* CuBO3 [Pnma], temperature: 300: Boltzmann equation in the hybrid HSE06 mean lattice thermal conductivity at 300 K by the Boltzmann equation in HSE06 3.63 W/(m K), lattice thermal conductivity in HSE06 at 300 K in the worst direction 2.90 W/(m K), ratio of the lattice thermal conductivity in HSE06 at 300 K in the best direction to that in the worst 1.5, mean width of the phonons, as a share of their frequency, in HSE06 at 300 K 4.7 %, share of the lattice thermal conductivity that is tunnelling between modes at 300 K by the Boltzmann equation in HSE06 9.97 %
* chalcopyrite CuGaTe2 [I-42d], temperature: 300: Boltzmann equation in the hybrid HSE06+D3 mean lattice thermal conductivity at 300 K by the Boltzmann equation in HSE06 13.93 W/(m K), lattice thermal conductivity in its worst direction at 300 K by the Boltzmann equation in HSE06 13.62 W/(m K), ratio of the best direction's lattice thermal conductivity to the worst's at 300 K by the Boltzmann equation in HSE06 1.07, mean width of the phonons, as a share of their frequency, at 300 K by the Boltzmann equation in HSE06 1.04 %, share of the lattice thermal conductivity that is tunnelling between modes at 300 K by the Boltzmann equation in HSE06 1.01 %; vs experiment: thermal conductivity 0.064 W/(cm K) (chalcopyrite)